Computed values

With DFT (r2SCAN), we obtain for antiperovskite AlLa3N(100) surface (space group Pm-3m) (remark: on the La2N side of (100), N next to La, H to N) an energy of NH3's fragments side by side in r2SCAN of -0.98 eV.